Calculated properties

Sr2NiAgAs4 [Amm2] / r2SCAN meta-GGA / single-crystal elastic constant C44 34.9 GPa / single-crystal elastic constant C55 24.4 GPa / single-crystal elastic constant C66 15.2 GPa
ScSnIO6 [P312], +2.4% biaxial strain in the (0001) plane / r2SCAN meta-GGA / E(ε) − E(0) 12.16 meV/atom / average in-plane stress (tensile positive) 5.672 GPa
GeSi3O8 [P3221], Cl_O, site 6c at 0.06 0.85 0.56, in the growth that favours it most / r²SCAN with HSE06 band edges / defect formation energy E^f for a mid-gap Fermi level 2.13 eV
ScBN2 [R3m] / r2SCAN meta-GGA / volume 10.0 Å^3/atom
BaCrSeO6 [C2], neutral Ne_i, 27-atom cell / TASK / total magnetization of the cell 6.011 μB / maximum site-projected spin moment 2.271 μB
LaSbO3 [P21/m] / r²SCAN+rVV10 / area-normalized exfoliation energy 45.3 meV Å⁻² / layer exfoliation energy (ΔE_exf) 104 meV/atom / exfoliation energy E_exf with the layer frozen at its bulk geometry 54.9 meV Å⁻²
Mn3Cr2Te8 [P-3m1] / r²SCAN+rVV10 / E_f -0.45 eV per atom
zinc gallium selenide [P-42m], V_Se, in the growth that favours it most / r²SCAN with HSE06 band edges (remark: further charges may be stable) / defect formation energy E^f for a mid-gap Fermi level 1.95 eV